Computed values

We ran r2SCAN on TaAu4 (space group I4/mmm) and found that its cell volume V is 174.8 Å³ and its number of formula units Z is 2.
We ran PBE on Li2PbF6 (space group P-31m) and found that its conventional cell volume is 108.1 Å³ and its number of atoms in the cell is 9.
We ran LDA on BaSrCaF6 (space group Imm2) and found that its volume of the unit cell (18 atoms) is 277.4 Å³.
We ran TM on MoPt2 (space group Immm) and found that its cell volume is 89.73 Å³ and its number of formula units Z is 2.
When BiAuNiSn (space group P3m1) is calculated with PET-OMat-S (machine-learned potential), the unit cell volume (4 atoms) is 86.54 Å³ and the volume per atom is 21.63 Å³.
When V3SnN (space group Pm-3m) is calculated with PBEsol, the conventional cell volume is 63.10 Å³, the number of formula units Z is 1 and the volume per atom is 12.62 Å³.
When Fe3Pt (space group Fm-3m) is calculated with r2SCAN, the unit cell volume is 207.8 Å³ and the number of atoms in the cell is 16.
We ran SevenNet-0 (machine-learned potential) on In2AlNSb2 (space group Cm) (remark: doubtful: it relaxed to a cell whose proportions differ from the given one's by over 8%) and found that its unit-cell volume (Z = 2) is 315.8 Å³.
When FrZnI3 (space group Cmc21) is calculated with r2SCAN+rVV10, the unit cell volume (20 atoms) is 847.4 Å³ and the volume per atom is 42.37 Å³.
We ran SCAN+rVV10 on RuAg2SOF4 (space group Cm) and found that its volume of the conventional unit cell is 255.9 Å³ and its number of formula units Z is 2.
When MnFe6 (space group C2/m) is calculated with MEAM (force field) (remark: not the ground state), the unit cell volume is 166.0 Å³, the number of atoms in the cell is 14 and the volume per atom is 11.86 Å³.
We ran HSE06 on Fr3KBr2Cl2 (space group Cmmm) and found that its unit cell volume is 733.0 Å³ and its number of formula units Z is 2.